Ga3AgAs2Se2 (P-4m2, no. 115) by DFT (LDA) → volume of the unit cell (Z = 1) 184.4 Å³
Sr2EuP2O8 (R-3m, no. 166) by r²SCAN+rVV10 → conventional cell volume (hexagonal axes, Z = 3) 491.0 Å³
Y4Te2Se (R-3m) by PET-MAD-S 1.6 (machine-learned potential) → unit cell volume (hexagonal axes, Z = 3) 614.1 Å³
In2CoZrHf5 (Amm2, no. 38) by BEEF-vdW → volume of the conventional unit cell (Z = 2) 380.5 Å³
CsRbAg2BrCl3 (Cm) by DFT-PBEsol → volume of the unit cell 495.8 Å³, number of formula units Z 2
cesium strontium fluoride (CsSrF3) (I4/mcm, no. 140) by r²SCAN+rVV10 → cell volume V 419.8 Å³, number of atoms in the cell 20
CdGeO2 (Cm, no. 8) by r²SCAN+rVV10 (remark: doubtful: the cells may differ in a second way, such as a distortion that only some of them made, so their differences needn't come from the stated change) → cell volume 217.9 Å³, number of formula units Z 4, volume per atom 13.62 Å³
MoTa7 (Cmmm, no. 65) by SevenNet-l3i5 (machine-learned potential) → volume of the unit cell 288.1 Å³, number of formula units Z 2
lutetium oxybromide (LuOBr) (P4/nmm, no. 129) by rev-vdW-DF2 → volume of the unit cell 118.3 Å³, number of formula units Z 2
Pb4S3 (R-3m, no. 166) by DFT (r2SCAN) → volume of the conventional unit cell (hexagonal axes, 21 atoms) 575.3 Å³
pyrite-type SiO2 (Pa-3) by r²SCAN-L → volume of the unit cell 88.20 Å³, number of formula units Z 4, volume per atom 7.350 Å³
manganese telluride (MnTe) (Cmc21, no. 36) by MACE-MPA-0+D3(BJ) (machine-learned potential) (remark: doubtful) → unit cell volume (Z = 4) 251.5 Å³
SnGd2LaO (P4/mmm, no. 123) by DFT-PBEsol (remark: not the ground state) → unit cell volume 114.2 Å³, number of atoms in the cell 5
PtZn (P213, no. 198) by DFT-PBEsol → conventional cell volume (8 atoms) 115.0 Å³
Bi2SrO4 (C2/m, no. 12) by MACE-MPA-0+D3(BJ) (machine-learned potential) → conventional cell volume (28 atoms) 513.1 Å³, volume per atom 18.33 Å³
MoW4N5 (Cm, no. 8) by CHGNet 0.3.0 (machine-learned potential) → unit cell volume 207.4 Å³, number of formula units Z 2
Ga2Cr5C3 (R-3m, no. 166) by MACE-MPA-0 (machine-learned potential) → cell volume V (hexagonal axes, 30 atoms) 318.9 Å³
Zn4Ag (Immm, no. 71) by DFT (r2SCAN) → volume of the unit cell 148.2 Å³, number of formula units Z 2, volume per atom 14.82 Å³
InAg2Ta (P2/m, no. 10) by vdW-DF → cell volume V 80.27 Å³, number of formula units Z 1
Rb2ZnI4 (P21/m) by r²SCAN+rVV10 → unit cell volume 590.1 Å³, number of atoms in the cell 14, volume per atom 42.15 Å³
HfSTe (P2/m, no. 10) by rVV10 → unit cell volume (6 atoms) 163.1 Å³
AlCuV2 (P4/mmm, no. 123) by DFT (LDA) → unit-cell volume (Z = 1) 50.04 Å³
Ir12CoCr3 (P4/mmm, no. 123) by DFT (r2SCAN) → cell volume V (Z = 1) 219.7 Å³, volume per atom 13.73 Å³
AlLi2H5 (P4/mmm, no. 123) by DFT (LDA) → cell volume V (8 atoms) 77.74 Å³